Crystal; Symmetry; Theory; Result
D03 triiron silicide; -; DFT-PBEsol; "unit cell volume (16 atoms) 169.3 Å³; volume per atom 10.58 Å³"
cubic antiperovskite Ca3GeO; Pm-3m, #221; SevenNet-0 (machine-learned potential); "volume of the unit cell 106.4 Å³; number of atoms in the cell 5"
MgZn3O4; Pmm2, #25; LAK; "cell volume V 97.57 Å³; number of atoms in the cell 8"
Y2Ga2Sb; R-3m, #166; DFT-r2SCAN; "unit cell volume (hexagonal axes, 15 atoms) 366.0 Å³; volume per atom 24.40 Å³"
chromium vanadate; C2/m, #12; SevenNet-l3i5 (machine-learned potential); unit cell volume (24 atoms) 289.3 Å³
PtRh2O4; R-3m, #166; DFT-r2SCAN; "volume of the conventional unit cell (hexagonal axes) 247.6 Å³; number of formula units Z 3"
SrIrGe2; R-3m, #166; OFR2; "volume of the unit cell (hexagonal axes) 249.8 Å³; number of formula units Z 3; volume per atom 20.81 Å³"
LiNa2CuSe2; P-6m2, #187; AM05; "unit cell volume 120.7 Å³; number of atoms in the cell 6; volume per atom 20.12 Å³"
ZnGa2GeN4; I-4, #82; DFT-HSE06; conventional cell volume (16 atoms) 181.4 Å³
TiMnRhGa; I-4m2, #119; DFT-r2SCAN; "unit cell volume (8 atoms) 114.3 Å³; volume per atom 14.29 Å³"
RbZnSbTe3; Cmcm, #63; r²SCAN+rVV10; "cell volume 800.9 Å³; number of formula units Z 4"
TlAgCd2Se4; I-42m, #121; DFT-r2SCAN; cell volume (16 atoms) 464.8 Å³
AgV2SbO8; C2/m; DFT (LDA); "unit cell volume 331.2 Å³; number of atoms in the cell 24; volume per atom 13.80 Å³"
chromium(III) fluoride; R-3c, #167; CHGNet 0.3.0 (machine-learned potential); "unit cell volume (hexagonal axes, Z = 6) 302.0 Å³; volume per atom 12.58 Å³"
CuBiPI; R3m, #160; DFT-PBEsol; "unit cell volume (hexagonal axes) 300.1 Å³; number of atoms in the cell 12; volume per atom 25.01 Å³"
Hf2NbN3; I4/mmm, #139; DFT-PBEsol; "unit-cell volume 132.9 Å³; number of atoms in the cell 12"
BaAlSi; P6_3/mmc, #194; DFT-r2SCAN; unit-cell volume (18 atoms) 501.7 Å³
Y3Si6N11; P4bm, #100; DFT-PBEsol; "unit cell volume (40 atoms) 474.0 Å³; volume per atom 11.85 Å³"
Sr2CaWO6; P2_1/c, #14; DFT-r2SCAN; "unit cell volume 277.0 Å³; number of formula units Z 2"
RbGeBr2F; P21/m; r²SCAN+rVV10; unit cell volume (10 atoms) 330.3 Å³
FeAlCrO4; Imma; DFT-HSE06; "volume of the conventional unit cell 280.8 Å³; number of atoms in the cell 28"
KLuSe2; P-3m1, #164; r²SCAN+D3(BJ)-ATM+SOC; "unit cell volume 110.9 Å³; number of formula units Z 1"
InGaN2; P-4m2, #115; DFT-PBEsol; unit cell volume (8 atoms) 106.5 Å³
Cu5Al4; I4/mmm, #139; MACE-MPA-0 (machine-learned potential); "cell volume 239.4 Å³; number of formula units Z 2"